With r²SCAN, we obtain for Zr₈NbBi₂ (space group C2/m) an interband ε2 (3 eV) of 16 and an interband ε2 (5 eV) of 11.
With PBEsol, we obtain for Mg₄Pd₅Sn₄ (space group P4̄3m) (wavelength: 633, thickness: 10) a redness a* of 25, a yellowness b* of 28, a chroma C* of 38, a share of sunlight that a flat surface absorbs of 27 %, a transmittance of daylight through a film 10 nm thick of 71 % and a width of the hyperbolic range of photon energy of 0.00 eV.